| formula | space group | case | method | remark | result |
|---|---|---|---|---|---|
| Zr3Ru2Pb2 | I4/mmm | (001) surface | the study of adsorption in HSE06 (starting from r2SCAN's structures) | - | adsorption energy of H by HSE06 0.39 eV |
| Pd6Au5Al | Cmmm | - | r2SCAN | - | interband ε2 (3 eV) 9.5; interband ε2 (5 eV) 4.9 |
| cubic BaPd₃Rh₄O₁₂ | No. 204 | - | r2SCAN | metallic, and in good metals electrons carry most of the heat | bulk over shear modulus 2.70; longitudinal sound speed 6.49 km/s; transverse sound speed 3.23 km/s; mean sound speed 3.63 km/s; Debye temperature 486 K; minimum lattice thermal conductivity 1.5 W/(m K) |
| orthorhombic MgIn₂SiSn₂ | No. 72 | fixed MgIn₂GaSn₂ cell | r2SCAN | - | mean distance to the nearest neighbour 2.912 Å; mean distance from the Si site to its 12 nearest neighbours 3.129 Å |